{"compound": "SrPt5Si2", "space_group": "No. 71", "method": "r²SCAN", "energy above hull [meV/atom]": 4, "cohesive energy [eV/atom]": 5.82, "states at Fermi level [per eV per atom]": 0.31, "unenhanced Sommerfeld coefficient [mJ/(mol K²)]": 5.84, "density [g/cm³]": 13.62, "formation energy with spin-orbit coupling [eV/atom]": -0.843}
{"compound": "Ti3Si", "space_group": "No. 86", "method": "r²SCAN", "energy above hull [meV/atom]": 8, "cohesive energy [eV/atom]": 5.21, "states at Fermi level [per eV per atom]": 0.69, "unenhanced Sommerfeld coefficient [mJ/(mol K²)]": 6.56, "density [g/cm³]": 4.35}